C11H8O4 (P-1, no. 2)
functional: r2SCAN+rVV10
2p orbital population per C atom (occupied states): 2.6
occupied C 2p band center relative to the valence band maximum: -5.03 eV
1s orbital population per H atom (occupied states): 0.7
occupied H 1s band center relative to the valence band maximum: -5.43 eV
2p orbital population per O atom (occupied states): 4.4
occupied O 2p band center relative to the valence band maximum: -3.86 eV

Cu5Rh (Cmmm, no. 65)
functional: r²SCAN
4d orbital population per Rh atom (occupied states): 8.7
EF-referenced center of mass of the occupied Rh 4d partial DOS: -2.18 eV
3d orbital population per Cu atom (occupied states): 9.8
EF-referenced center of mass of the occupied Cu 3d partial DOS: -2.76 eV

CoZr3As2 (Pnma, no. 62)
functional: r²SCAN
4d orbital population per Zr atom (occupied states): 3.2
EF-referenced center of mass of the occupied Zr 4d partial DOS: -2.38 eV
3d orbital population per Co atom (occupied states): 7.9
EF-referenced center of mass of the occupied Co 3d partial DOS: -2.12 eV
4s orbital population per As atom (occupied states): 1.5
EF-referenced center of mass of the occupied As 4s partial DOS: -12.19 eV

GaPtSc2 (P2_1/m, no. 11)
functional: r²SCAN
3d orbital population per Sc atom (occupied states): 1.8
EF-referenced center of mass of the occupied Sc 3d partial DOS: -2.09 eV
5d orbital population per Pt atom (occupied states): 8.9
EF-referenced center of mass of the occupied Pt 5d partial DOS: -3.77 eV
4s orbital population per Ga atom (occupied states): 1.3
EF-referenced center of mass of the occupied Ga 4s partial DOS: -6.42 eV

Li2CeN2 (P-3m1)
functional: r²SCAN
5d orbital population per Ce atom (occupied states): 1.8
occupied Ce 5d band center relative to the valence band maximum: -2.02 eV
4f orbital population per Ce atom (occupied states): 0.9
occupied Ce 4f band center relative to the valence band maximum: -0.90 eV
2p orbital population per N atom (occupied states): 4.2
occupied N 2p band center relative to the valence band maximum: -1.45 eV

La3RuGe2 (Pnma)
functional: r²SCAN
5d orbital population per La atom (occupied states): 2.1
EF-referenced center of mass of the occupied La 5d partial DOS: -1.81 eV
4f orbital population per La atom (occupied states): 0.2
EF-referenced center of mass of the occupied La 4f partial DOS: -1.28 eV
4d orbital population per Ru atom (occupied states): 7.3
EF-referenced center of mass of the occupied Ru 4d partial DOS: -1.95 eV

Ni3CaSr (P3m1, no. 156)
functional: r2SCAN+rVV10
3d orbital population per Ni atom (occupied states): 9.0
EF-referenced center of mass of the occupied Ni 3d partial DOS: -1.79 eV

Zn3PBr2F (Pm)
functional: r2SCAN+rVV10
2p orbital population per F atom (occupied states): 5.8
occupied F 2p band center relative to the valence band maximum: -5.00 eV

Na2YReN4 (I212121)
functional: r²SCAN
4d orbital population per Y atom (occupied states): 1.4
occupied Y 4d band center relative to the valence band maximum: -2.43 eV
5d orbital population per Re atom (occupied states): 4.2
occupied Re 5d band center relative to the valence band maximum: -4.16 eV
2p orbital population per N atom (occupied states): 4.1
occupied N 2p band center relative to the valence band maximum: -2.15 eV

Nb3Y2Ge4 (Pnma, no. 62)
functional: r²SCAN
4p orbital population per Ge atom (occupied states): 2.9
EF-referenced center of mass of the occupied Ge 4p partial DOS: -2.94 eV

Ga5In2Ag (P2_1/m, no. 11)
functional: r²SCAN
4s orbital population per Ga atom (occupied states): 1.2
EF-referenced center of mass of the occupied Ga 4s partial DOS: -5.85 eV
4p orbital population per Ga atom (occupied states): 2.0
EF-referenced center of mass of the occupied Ga 4p partial DOS: -3.92 eV

Sn3Cu4Ca2Ge (P-4m2, no. 115)
functional: r²SCAN
4s orbital population per Ge atom (occupied states): 1.6
EF-referenced center of mass of the occupied Ge 4s partial DOS: -8.27 eV
4p orbital population per Ge atom (occupied states): 3.2
EF-referenced center of mass of the occupied Ge 4p partial DOS: -3.15 eV

PtNaRbS2 (Cmc2_1, no. 36)
functional: r²SCAN
4p orbital population per Rb atom (occupied states): 6.0
occupied Rb 4p band center relative to the valence band maximum: -11.02 eV
5d orbital population per Pt atom (occupied states): 8.7
occupied Pt 5d band center relative to the valence band maximum: -2.75 eV
3p orbital population per S atom (occupied states): 4.9
occupied S 3p band center relative to the valence band maximum: -2.99 eV

Sc2I2Br (C2/m)
functional: r2SCAN+rVV10
3d orbital population per Sc atom (occupied states): 1.8
occupied Sc 3d band center relative to the valence band maximum: -1.85 eV
5p orbital population per I atom (occupied states): 5.3
occupied I 5p band center relative to the valence band maximum: -3.68 eV
4p orbital population per Br atom (occupied states): 5.4
occupied Br 4p band center relative to the valence band maximum: -5.05 eV

Pd2Mg3 (R-3, no. 148)
functional: r²SCAN
4d orbital population per Pd atom (occupied states): 9.7
EF-referenced center of mass of the occupied Pd 4d partial DOS: -3.20 eV

HfTcPtAl (F-43m)
functional: r²SCAN
3p orbital population per Al atom (occupied states): 2.3
occupied Al 3p band center relative to the valence band maximum: -3.98 eV

Ga3Ca7N2 (Cmmm, no. 65)
functional: r²SCAN
4s orbital population per Ga atom (occupied states): 1.5
EF-referenced center of mass of the occupied Ga 4s partial DOS: -5.56 eV
4p orbital population per Ga atom (occupied states): 3.0
EF-referenced center of mass of the occupied Ga 4p partial DOS: -1.00 eV
2p orbital population per N atom (occupied states): 4.9
EF-referenced center of mass of the occupied N 2p partial DOS: -1.97 eV

Ti4CrSe8 (R-3m, no. 166)
functional: r²SCAN
3d orbital population per Cr atom (occupied states): 4.8
EF-referenced center of mass of the occupied Cr 3d partial DOS: -2.05 eV
3d orbital population per Ti atom (occupied states): 2.7
EF-referenced center of mass of the occupied Ti 3d partial DOS: -2.93 eV
4p orbital population per Se atom (occupied states): 4.6
EF-referenced center of mass of the occupied Se 4p partial DOS: -3.47 eV

Na3Sr2RuO6 (C2/m)
functional: r²SCAN
4d orbital population per Ru atom (occupied states): 5.6
occupied Ru 4d band center relative to the valence band maximum: -3.81 eV
2p orbital population per O atom (occupied states): 5.1
occupied O 2p band center relative to the valence band maximum: -2.08 eV

PuLaBaO6 (P-31c, no. 163)
functional: r2SCAN+U
5p orbital population per Ba atom (occupied states): 5.9
occupied Ba 5p band center relative to the valence band maximum: -10.40 eV
5d orbital population per La atom (occupied states): 1.1
occupied La 5d band center relative to the valence band maximum: -2.13 eV
4f orbital population per La atom (occupied states): 0.2
occupied La 4f band center relative to the valence band maximum: -1.18 eV

SnIrNiLaP (P4/nmm, no. 129)
functional: r²SCAN
3p orbital population per P atom (occupied states): 3.5
EF-referenced center of mass of the occupied P 3p partial DOS: -5.15 eV

PaTlTeO6 (P-31c, no. 163)
functional: r²SCAN
6s orbital population per Tl atom (occupied states): 1.9
occupied Tl 6s band center relative to the valence band maximum: -2.23 eV
6p orbital population per Tl atom (occupied states): 0.4
occupied Tl 6p band center relative to the valence band maximum: -2.63 eV
6d orbital population per Pa atom (occupied states): 1.5
occupied Pa 6d band center relative to the valence band maximum: -3.58 eV

BaMn2(P2O7)2 (P-1)
functional: r2SCAN+U
2p orbital population per O atom (occupied states): 5.1
occupied O 2p band center relative to the valence band maximum: -3.51 eV

AuAgTe2 (P4/mmm, no. 123)
functional: r²SCAN
4d orbital population per Ag atom (occupied states): 9.8
EF-referenced center of mass of the occupied Ag 4d partial DOS: -4.56 eV
5d orbital population per Au atom (occupied states): 9.6
EF-referenced center of mass of the occupied Au 5d partial DOS: -4.41 eV
5s orbital population per Te atom (occupied states): 1.9
EF-referenced center of mass of the occupied Te 5s partial DOS: -11.52 eV

Sn4ZnAg3La2 (P-4m2, no. 115)
functional: r²SCAN
5d orbital population per La atom (occupied states): 2.1
EF-referenced center of mass of the occupied La 5d partial DOS: -2.22 eV
4f orbital population per La atom (occupied states): 0.2
EF-referenced center of mass of the occupied La 4f partial DOS: -1.38 eV
4d orbital population per Ag atom (occupied states): 9.8
EF-referenced center of mass of the occupied Ag 4d partial DOS: -5.47 eV

C5H12N2S (C2/c, no. 15)
functional: r2SCAN+rVV10
2p orbital population per C atom (occupied states): 2.8
occupied C 2p band center relative to the valence band maximum: -5.82 eV
1s orbital population per H atom (occupied states): 0.6
occupied H 1s band center relative to the valence band maximum: -5.64 eV
2p orbital population per N atom (occupied states): 3.0
occupied N 2p band center relative to the valence band maximum: -5.00 eV

ScRuGe (P-62m)
functional: r²SCAN
4p orbital population per Ge atom (occupied states): 3.0
EF-referenced center of mass of the occupied Ge 4p partial DOS: -3.35 eV

NpAgCsCl6 (Imma, no. 74)
functional: r2SCAN+U
5p orbital population per Cs atom (occupied states): 6.0
occupied Cs 5p band center relative to the valence band maximum: -7.32 eV
4d orbital population per Ag atom (occupied states): 9.9
occupied Ag 4d band center relative to the valence band maximum: -1.76 eV
6d orbital population per Np atom (occupied states): 2.1
5f orbital population per Np atom (occupied states): 3.8

In2AuHf (P4/mmm, no. 123)
functional: r²SCAN
5p orbital population per In atom (occupied states): 2.2
EF-referenced center of mass of the occupied In 5p partial DOS: -3.76 eV

Cu8ZnIn3 (R3m)
functional: r²SCAN
5p orbital population per In atom (occupied states): 2.6
EF-referenced center of mass of the occupied In 5p partial DOS: -3.88 eV

In3O3N (Ima2, no. 46)
functional: r²SCAN
2p orbital population per N atom (occupied states): 4.2
EF-referenced center of mass of the occupied N 2p partial DOS: -2.11 eV

Ni5Fe4 (I4/mmm, no. 139)
functional: r²SCAN
3d orbital population per Fe atom (occupied states): 6.7
EF-referenced center of mass of the occupied Fe 3d partial DOS: -3.29 eV
3d orbital population per Ni atom (occupied states): 8.8
EF-referenced center of mass of the occupied Ni 3d partial DOS: -2.53 eV